At the r²SCAN+SOC level, Mg3Cu4In (space group I4/mmm) shows a unit cell volume (Z = 2) of 245.9 Å³ and a volume per atom of 15.37 Å³.
According to PBEsol, Hf3ZrTa2Nb2Ge4 (space group C2) has a unit cell volume of 430.3 Å³, a number of formula units Z of 2 and a volume per atom of 17.93 Å³.